DFT results

According to r²SCAN, Pd₃Pt₄In [I4/mmm, no. 139] has a spectral reflectance R(λ) at 450 nm of 64 %, a spectral reflectance R(λ) at 550 nm of 69 %, a spectral reflectance R(λ) at 633 nm of 72 % and a spectral reflectance R(λ) at 650 nm of 72 %.
At the r²SCAN + spin-orbit coupling level, CuAuAl₂Te₄ [I4̄, no. 82] shows an undoped Seebeck coefficient at 600 K of -621 μV K⁻¹ and an undoped Seebeck coefficient at 900 K of -413 μV K⁻¹.
At the r²SCAN level, SrPd₂Pt [R3̄m, no. 166] shows a N(EF) with SOC of 0.74 per eV per atom.
According to r²SCAN, alpha-ZnP₂O₆ has a mean Zn on-site force constant of 147 N/m, a mean P on-site force constant of 1017 N/m and a mean O on-site force constant of 392 N/m.
According to r²SCAN + spin-orbit coupling, Al₂SeS₂ [C2/m, no. 12] has a r2SCAN gap with SOC of 2.47 eV.
According to r²SCAN+U, CrV2MoO6 [R3] (at 600 K) has a lattice thermal conductivity κL of 8.4 W/(m·K), an isotopically pure κph of 8.5 W/(m·K), a κL at 100 nm grain size of 6.0 W/(m·K), a thermal diffusivity α (lattice only) of 2.3 mm²/s, a CV per unit volume of 3.65 MJ/(m³ K) and a heat-capacity-weighted anharmonic linewidth-to-frequency ratio in percent of 2.1.
At the r²SCAN level, ReNi₂₃Si₈ [P4/mmm, no. 123] shows a maximum on-site magnetic moment of 0.46 Bohr magnetons, a volume magnetization μ0M of 0.13 T and an abs(P(EF)) of 36 %.
According to r²SCAN, V4CrRu [Cmmm] has an incompressibility of 238 GPa.
At the r²SCAN+rVV10 level, CaIn₂Bi₂ [I4/mmm, no. 139] shows an enthalpy of formation of -0.28 eV/atom.
At the HSE level, ordered Mg₀.₈Zn₀.₂S [R3̄m, no. 166] (fixed Mg₄ZnSe₅ cell) shows an onset energy of strong light absorption (abs. coeff. 10/μm) of 3.994 eV, a spectral reflectance at 589 nm of 17.40 %, a n(589 nm) of 2.431, a k at 589 nm of 0.000, a n(193 nm) of 3.114 and a k at 193 nm of 2.030.
At the r²SCAN+U level, Ba₂ZnFeO₆ [Fm3̄m, no. 225] shows a Ba 5d PDOS at EF (states/eV/Ba atom) of 0.037, a Zn 3d PDOS at EF (states/eV/Zn atom) of 0.082, a Fe 3d PDOS at EF (states/eV/Fe atom) of 0.055 and an O 2p PDOS at EF (states/eV/O atom) of 0.89.
According to r²SCAN, the (311) Ca₁₉Ag₈N₇ surface [Fm3̄m, no. 225] (outermost layer Ca₂Ag (out of Ca₇Ag), subsurface N, Ag, 5 Ca (out of Ca₇Ag) and 2 N and, on the other side, outermost layer Ca₂Ag (out of Ca₇Ag), subsurface N, N, Ag, 5 Ca (out of Ca₇Ag) and 2 N) has a mean E_surf of 0.72 J m⁻² and an average isotropic surface stress (positive = tensile) of 0.2 N/m.